double perovskite WNiBa2O6 / rev-vdW-DF2 / m_spin(Ni): 1.55 Bohr magnetons [experiment: ordered moment = 2.3 μB (perovskite, for Ni, neutron diffraction)]